## Sc2IrAl (space group Fm-3m), Ta substituting for Sc, 1 in 16
r²SCAN results
electronic DOS in a window of about ±0.4 eV centered on the Fermi energy: 0.404 states/eV per atom

## tetragonal EuNiN (space group P42/mmc, tetragonal), neutral N-site vacancy (V_N), N-rich
r²SCAN results
formation energy E_f: 3.26 eV

## hexagonal BaHg2 (space group P6/mmm, hexagonal)
r²SCAN results
second-order elastic constant C11: 54.3 GPa
second-order elastic constant C12: 37.6 GPa
second-order elastic constant C13: 22.1 GPa
second-order elastic constant C33: 20.7 GPa
second-order elastic constant C44: 4.4 GPa

## monoclinic Li3CuFe2O6 (space group C2/m, monoclinic)
r²SCAN+U results
nearest-neighbour bond length d(Cu–O): 2.01 angstrom
nearest-neighbour bond length d(Fe–O): 2.02 angstrom
nearest-neighbour bond length d(Li–O): 2.06 angstrom

## trigonal CaSnTeO6 (space group P312, trigonal), at 600 K
r²SCAN results
lattice component of thermal conductivity (κl): 4.8 W/m·K
phonon thermal conductivity of the isotopically pure crystal: 4.9 W/m·K
polycrystalline lattice thermal conductivity (100 nm grain size): 3.7 W/m·K
thermal diffusivity of the lattice: 1.7 mm²/s
constant-volume heat capacity: 2.83 MJ/(m³ K)
specific-heat-weighted anharmonic phonon linewidth in percent of frequency: 2.1

## tetragonal Nb9Pt4Ge (space group I4/mcm, tetragonal)
r²SCAN results
Ge 4p orbital occupancy per atom: 2.9
band center ε_4p − EF of occupied Ge states: -3.81 eV

## hexagonal Y6MnAl2 (space group P-62m, hexagonal)
r²SCAN results
enthalpy of formation: -0.20 eV atom⁻¹

## rhombohedral YSiO (space group R-3m, rhombohedral)
vdW-DF2 results
cell volume per atom: 18.3 Å³ per atom

## monoclinic K3Cd2SbO6 (space group C2/m, monoclinic), Cd-site vacancy (V_Cd), in the growth that favours it most
r²SCAN with HSE06 band edges results
formation energy in the +1 charge state with the Fermi level at the valence band maximum: 3.33 eV
formation energy in the -1 charge state with the Fermi level at the valence band maximum: 4.63 eV
formation energy in the -2 charge state with the Fermi level at the valence band maximum: 6.15 eV

## Sr2Au2Ge (space group C2/m)
r²SCAN results
second-order elastic constant C44: 18.8 GPa
second-order elastic constant C55: 22.4 GPa
second-order elastic constant C66: 17.1 GPa
second-order elastic constant C15: -5.9 GPa
second-order elastic constant C25: -4.9 GPa
second-order elastic constant C35: -11.7 GPa

## Sr3Al3Ge2SbO14 (space group P321), W on Sb's site
r²SCAN with HSE06 band edges results
number of unpaired electrons (q = +1): 0.00
number of unpaired electrons (q = 0): 1
number of unpaired electrons (q = -1): 2

## tetragonal Cs2GeF2Cl4 (space group I4/mmm, tetragonal)
HSE results
calculated E_gap: 4.56 eV

## cubic GaSb(111)A on trigonal Ge2Sb2Te5(0001)
r²SCAN+rVV10 results
work of separation: 0.453 J m⁻²
minimum distance across the interface d_min: 2.89 angstrom
interface dipole (ID): -0.123 eV

## beta-Ta2H (space group C222)
r²SCAN results
second-order elastic constant C11: 270 GPa
second-order elastic constant C12: 167 GPa
second-order elastic constant C13: 155 GPa
second-order elastic constant C22: 331 GPa
second-order elastic constant C23: 177 GPa
second-order elastic constant C33: 345 GPa

## triclinic SmMn(SeO3)2Cl (space group P-1, triclinic)
r²SCAN+U results
frequency of the highest phonon mode: 861 cm-1
phonon band center: 322 cm-1
first-moment Debye temperature: 618 K
widest gap in the phonon density of states: 142 cm-1
zero-point energy correction: 59.9 meV per atom
cV(298 K): 0.439 J g⁻¹ K⁻¹

## monoclinic niobium triselenide (space group P21/m, monoclinic)
r²SCAN results
c33: 73.0 GPa
c44: 30.7 GPa
c66: 11.5 GPa

## Hf0.4Zr0.4Ba0.2O1.8 glass
r²SCAN+rVV10 results
remark: a learned potential made the glass
glass-limit thermal conductivity at room temperature from Cahill's formula: 0.81 W/m·K
κ_min (Cahill-Pohl, high-T limit): 0.89 W/m·K
longitudinal sound velocity: 4.61 km/s
transverse speed of sound: 2.39 km/s

## W2MoTe4Se2 (space group P3m1)
r²SCAN and r²SCAN+rVV10 results
low-frequency dielectric constant: 14.0

## orthorhombic Sc6Cu2Zn (space group Immm, orthorhombic)
r²SCAN results
density of electronic states at εF: 0.76 per eV per atom

## tetragonal Hf2RuPdBi2 (space group I-42d, tetragonal), (0 1 0) surface plane, 9.0 Å film
r²SCAN results
remark: doubtful: it includes the strain energy of another functional's geometry
surface formation energy: 1.37 J m⁻²

## monoclinic MoO2(100) on rhombohedral LiCoO2(0001), lattice match 2
r²SCAN+rVV10 results
remark: this method failed a lab check: work of separation
work of separation: 1.08 J m⁻²

## RbHgRhF6 (space group P312)
r²SCAN results
Rb 4p orbital occupancy per atom: 6.0
occupied Rb 4p band centre relative to the VBM: -8.99 eV
Hg 5d orbital occupancy per atom: 9.9
occupied Hg 5d band centre relative to the VBM: -5.34 eV
Rh 4d orbital occupancy per atom: 7.0
occupied Rh 4d band centre relative to the VBM: -1.78 eV

## Ca5NbN5 (space group Cm)
r²SCAN results
low-frequency dielectric constant: 15.9

## orthorhombic CaLaFe2O6 (space group Pmn21, orthorhombic)
r²SCAN+U results
G: 78.1 GPa
E: 204 GPa
negative ratio of transverse to axial strain: 0.31
D_calc: 5.58 g/cc
bulk modulus (K): 175 GPa
A^U: 0.05

## orthorhombic dicalcium silicate (space group Imma, orthorhombic), (0 0 1) surface plane
r²SCAN+rVV10 results
remark: about 0.6 eV less on a face of like energy
surface semilocal EA: 1.85 eV
surface semilocal ionization energy: 6.26 eV

## monoclinic Ta2MoO7 (space group P21/c, monoclinic)
r²SCAN+U+rVV10 results
D_calc: 8.08 g/cc
ΔE vs. competing phases: 9 meV per atom
density of states at the Fermi energy: 0.03 per eV per atom

## MoNiRu (space group P21/m)
r²SCAN results
principal EFG component Vzz at the Mo site: 0.32 ×10²¹ V/m²
Mo quadrupolar asymmetry parameter ηQ: 0.24
Mo quadrupolar coupling constant CQ (absolute value): 0.171 MHz
highest zero-field quadrupole resonance frequency of the Mo nuclei: 0.051 MHz
principal EFG component Vzz at the Ni site: -1.63 ×10²¹ V/m²
Ni quadrupolar asymmetry parameter ηQ: 0.10

## tetragonal CaGa2Al4 (space group P42/mnm, tetragonal)
r²SCAN results
unscreened Drude plasma energy: 5.44 eV
minimum unscreened plasma energy over polarizations: 4.72 eV
lowest bulk plasmon energy: 14.17 eV
−ε′/ε″ (633 nm): 0.61
absorptance averaged over the solar spectrum in the opaque limit: 27 %
luminous transmittance T_lum for a 10 nm thin film: 11 %

## CuAlSeS (space group I212121), at 300 K
r²SCAN results
phonon frequency at which cumulative κ_lat reaches 50% of the total: 35 cm-1
phonon frequency at which cumulative κ_lat reaches 90% of the total: 66 cm-1

## chalcopyrite silver gallium selenide (space group I-42d, tetragonal)
r²SCAN+rVV10 results
max. principal κL (300 K, BTE, r2SCAN): 0.70 W/m·K
increase in lattice thermal conductivity on isotopic purification at room temperature (dispersion-corrected r2SCAN): 0.83 %

## triclinic Ag2SnAsSe4 (space group P1, triclinic)
r²SCAN results
calculated E_gap: 0.00 eV

## monoclinic AlWO4 (space group C2/m, monoclinic), S dopant on an O site (S_O), site 4i at 0.39 0 0.22, in the growth that favours it most
r²SCAN with HSE06 band edges results
remark: further charges may be stable
formation energy in the 0 charge state with the Fermi level at the valence band maximum: 2.90 eV